formula, symmetry, theory, direct-transition absorption onset at α = 1 × 10⁴ cm⁻¹ [eV], calculated absorption onset relative to the band gap [eV], direct-transition absorption onset at α = 10 × 10⁴ cm⁻¹ [eV], 589 nm absorption coefficient due to k-conserving transitions [per μm], "ideal solar cell efficiency η (thickness L = 0.5 μm, direct absorption) [%]"
LuBiCl6, C2, r²SCAN shifted to the HSE06 gap+SOC, 3.93, 0.07, 3.93, 0.00, 0.1
Ba2YFeO5, "P21/c, No. 14", r²SCAN+U shifted to the HSE06 gap, 4.47, 0.08, 5.11, 0.00, 0.0
Cs3PdBr5, P4/mbm, r²SCAN+rVV10 shifted to the HSE06 gap, 2.94, 0.05, 3.44, 0.00, 4.8
Tl2NpO2Cl4, "C2/m, No. 12", r²SCAN+rVV10 shifted to the HSE06 gap, 3.31, 0.51, 3.95, 0.00, 2.3
Na2GdIO6, "P21/c, No. 14", r²SCAN shifted to the HSE06 gap, 4.90, 0.33, 5.52, 0.00, 0.0
Cd5(AsO4)3Cl, "P63/m, No. 176", r²SCAN shifted to the HSE06 gap, 4.07, 1.15, 4.86, 0.00, 0.7
Cs3AuCl2, "Immm, No. 71", r²SCAN+rVV10 shifted to the HSE06 gap, 3.73, 0.00, 4.06, 0.00, 0.5
Hf15SiO32, P1, r²SCAN shifted to the HSE06 gap, 5.94, 0.14, 6.63, 0.00, 0.0
CaVP2O7, "P-1, No. 2", r²SCAN+U shifted to the HSE06 gap, 4.70, 0.47, 8.17, 0.00, 0.0
C10H12N8O4, C2/c, r²SCAN+rVV10 shifted to the HSE06 gap, 2.92, 0.01, 3.30, 0.00, 5.4
KSn2(PO4)3, R-3c, r²SCAN shifted to the HSE06 gap, 6.54, 1.20, 6.98, 0.00, 0.0
CdSO4, Cmcm, r²SCAN shifted to the HSE06 gap, 6.65, 1.62, 7.32, 0.00, 0.0
SnV2Cl6, "C2/m, No. 12", r²SCAN+U+rVV10 shifted to the HSE06 gap, 3.11, 0.17, 4.36, 0.00, 3.0
pekovite (SrSi2B2O8), -, r²SCAN shifted to the HSE06 gap, 8.51, 1.06, 8.93, 0.00, 0.0
CdRhF5, "C2/c, No. 15", r²SCAN shifted to the HSE06 gap, 3.83, 0.67, 4.07, 0.00, 0.4
C6H14CuO8, "P21/c, No. 14", r²SCAN+rVV10 shifted to the HSE06 gap, 5.65, 1.25, 6.25, 0.00, 0.0